formula	space group	case	functional	remark	result
DyCr6Ge6	Amm2	-	r2SCAN	-	states at Fermi level 0.32 per eV per atom; unenhanced Sommerfeld coefficient 9.9 mJ/(mol K²); density 7.37 g/cm³; net moment without 4f moments 0.00 μB per formula unit
L12-ordered CoPt3	-	-0.5% uniaxial strain along [001]	PBEsol+DMFT	-	electronic heat capacity coefficient γ 74.80 mJ/(mol K²)
Ta2CoP	P21/m	-	r2SCAN	-	energy above hull 21 meV/atom; cohesive energy 6.68 eV/atom; states at Fermi level 0.47 per eV per atom; unenhanced Sommerfeld coefficient 4.40 mJ/(mol K²); density 13.18 g/cm³; formation energy with spin-orbit coupling -0.673 eV/atom
La-Pt-Ga compound LaPtGa	No. 62	-	r2SCAN	-	isochoric heat capacity (50 K) 38.1 J/(mol K); isochoric heat capacity (100 K) 60.6 J/(mol K); isochoric heat capacity (200 K) 70.8 J/(mol K); isochoric heat capacity (298 K) 72.9 J/(mol K); isochoric heat capacity (600 K) 74.4 J/(mol K); isochoric heat capacity (1000 K) 74.7 J/(mol K)
Y8As4Se3	No. 12	-	r2SCAN+rVV10	-	energy above hull 39 meV/atom; cohesive energy 5.49 eV/atom; states at Fermi level 0.44 per eV per atom; unenhanced Sommerfeld coefficient 15.8 mJ/(mol K²); density 5.48 g/cm³
Ti-W-Zn compound Ti6WZn5	No. 65	-	r2SCAN	-	energy above hull 20 meV/atom; cohesive energy 3.83 eV/atom; states at Fermi level 0.72 per eV per atom; unenhanced Sommerfeld coefficient 20.4 mJ/(mol K²); density 7.16 g/cm³; formation energy with spin-orbit coupling -0.205 eV/atom
platinum telluride Pt2Te3	No. 167	-	r2SCAN+rVV10	-	energy above hull 123 meV/atom; cohesive energy 4.24 eV/atom; states at Fermi level 0.45 per eV per atom; unenhanced Sommerfeld coefficient 5.25 mJ/(mol K²); density 10.38 g/cm³; formation energy with spin-orbit coupling -0.253 eV/atom
melt-quenched amorphous Ti3Al	-	-	r2SCAN	a learned potential made the glass; some cells are partly ordered	vibrational entropy at 300 K 3.40 k_B per atom; zero-point energy 39.4 meV/atom
Mn-Cu compound MnCu3	No. 139	-	r2SCAN	-	energy above hull 25 meV/atom; cohesive energy 3.75 eV/atom; states at Fermi level 0.26 per eV per atom; unenhanced Sommerfeld coefficient 2.44 mJ/(mol K²); density 8.25 g/cm³
tantalum vanadium tungsten silicide TaVWSi6	No. 42	(010) facet, 4.0 Å film	PBEsol+DMFT	-	electronic heat capacity coefficient γ 28.431 mJ/(mol K²)
strontium calcium copper oxide Sr2CaCu4O8	No. 65	-	r2SCAN	-	energy above hull 23 meV/atom; cohesive energy 4.65 eV/atom; states at Fermi level 0.22 per eV per atom; unenhanced Sommerfeld coefficient 7.7 mJ/(mol K²); density 5.27 g/cm³
Y-Cu-Al compound Y2CuAl2	No. 12	-	r2SCAN	-	energy above hull 32 meV/atom; cohesive energy 4.31 eV/atom; states at Fermi level 0.55 per eV per atom; unenhanced Sommerfeld coefficient 6.40 mJ/(mol K²); density 4.52 g/cm³